First-principles data

Formula  Space group  Case  Method  Remark  Theoretical bandgap [eV]
Ra₂CaPaO₆  C2/m, #12  -  HSE  -  0.00
Mg3HgTeSe3  R3m  -  WC  -  1.08
CdSb₂S₄  C2/m, #12  -  DD-PBE0  -  1.67
V₃O₄  Fdd2, #43  -  r2SCANh  -  1.15
Ca3ZrSi2O9  P21/c  -  r²SCAN  -  5.22
Mg₂Ga₂Se₂S₃  P3̄m1, #164  start: r²SCAN  GW (G₀W₀@r2SCAN)  -  3.09
BaBi  P6̄m2, #187  -  HSE  -  0.00
Mo2Re2S7Se  P3m1  at 0.5 GPa  rVV10  -  0.00
Rb₂LaSmO₄  P2/m, #10  -  HSE  4f levels left out  4.68
C₄H₁₂Cl₉NW₃  P3̄m1, #164  -  HSE  -  1.53
Lu₅GaS₉  P1̄, #2  -  r²SCAN  -  2.16
AgVO₂(IO₃)₂  Pccn, #56  using the r²SCAN-relaxed structure  r2SCAN0  -  3.63
V₂Cu₂AlIn  P4/nmm, #129  superlattice period 2 + 2  GGA-PBEsol  -  0.00
Sn₁₃C  Imm2, #44  -  HSE  -  0.00
WGaSi  C2, #5  -  r²SCAN  -  0.00
Cs₂In₂Sb₃  P2₁/c, #14  -  r2SCAN+rVV10  -  1.19